Computed values

Calculations on CaHfS3 (Pnma) with r2SCAN meta-GGA yield a volume of the unit cell (20 atoms) of 437.2 Å³.
Calculations on SrCaLa2Pt (No. 123) with SG4 yield a unit cell volume (5 atoms) of 189.1 Å³.
Calculations on CaIn2P2 (No. 194) with DFT (PBEsol) yield a cell volume of 241.3 Å³ and a number of formula units Z of 2.
Calculations on Ca7LaN3 (P3m1) with r²SCAN+rVV10 yield a cell volume (11 atoms) of 292.7 Å³.
Calculations on TlMgPuCl6 (No. 163) with r²SCAN+rVV10 yield a conventional cell volume (18 atoms) of 538.9 Å³.
With DFT (PBE), we obtain for CsKNiF6 (No. 216) a conventional cell volume of 686.5 Å³ and a number of formula units Z of 4.
With PET-OMat-S (machine-learned potential), we obtain for BaCr2As2 (No. 139) (remark: not the ground state) a volume of the unit cell of 220.8 Å³ and a number of formula units Z of 2.
With r2SCAN meta-GGA, we obtain for LiCd2InSe4 (No. 121) a cell volume V of 441.3 Å³, a number of atoms in the cell of 16 and a volume per atom of 27.58 Å³.
Calculations on CaZn5 (No. 191) with r²SCAN+rVV10 yield a unit cell volume of 100.6 Å³ and a number of atoms in the cell of 6.
With r2SCAN meta-GGA, we obtain for PbHf3N2 (No. 194) a unit cell volume (Z = 2) of 183.1 Å³ and a volume per atom of 15.26 Å³.
Calculations on Nd3Cu4Ge4 (No. 71) with r2SCAN meta-GGA yield a cell volume V of 412.9 Å³, a number of atoms in the cell of 22 and a volume per atom of 18.77 Å³.
Calculations on Zn2SeTe (No. 115) with rev-vdW-DF2 yield a unit cell volume of 105.7 Å³, a number of atoms in the cell of 4 and a volume per atom of 26.43 Å³.
With MS2, we obtain for Cd2SeTe (P-4m2) a cell volume of 125.1 Å³ and a number of formula units Z of 1.
With DFT (PBE), we obtain for 2H-AlP a cell volume (Z = 2) of 83.62 Å³ and a volume per atom of 20.91 Å³.
Calculations on MoCo (No. 123) with DFT-LDA yield a volume of the unit cell of 24.46 Å³ and a number of formula units Z of 1.
With DFT (PBEsol), we obtain for CoSi2 (No. 191) a unit cell volume of 36.61 Å³ and a number of formula units Z of 1.